r2SCAN predicts that intermetallic Ti2Co3NiAl10 (Amm2) has a unit cell volume of 433.2 Å³ and a number of atoms in the cell of 32. r2SCAN gives rock-salt CaTe (Fm-3m) a unit cell volume (8 atoms) of 259.9 Å³. r²SCAN+rVV10 predicts that the thallium iodide TlI (P63/mmc) has a unit cell volume of 210.1 Å³ and a number of atoms in the cell of 4. MACE-MPA-0 (machine-learned potential) predicts that HfTaAu (P4/nmm) has a unit-cell volume of 113.8 Å³, a number of atoms in the cell of 6 and a volume per atom of 18.97 Å³. MACE-MPA-0 (machine-learned potential) predicts that HfTi2Ag2NiAl3 (Amm2) has a cell volume V of 295.6 Å³, a number of formula units Z of 2 and a volume per atom of 16.42 Å³. LDA predicts that Cs2PtSSe (Imm2) has a volume of the conventional unit cell (10 atoms) of 282.2 Å³. r2SCAN gives alpha-TeVO4 a unit-cell volume (Z = 4) of 305.4 Å³. r2SCAN gives the strontium lanthanum oxide SrLa2O4 (Pnma) a unit cell volume of 466.5 Å³ and a number of atoms in the cell of 28.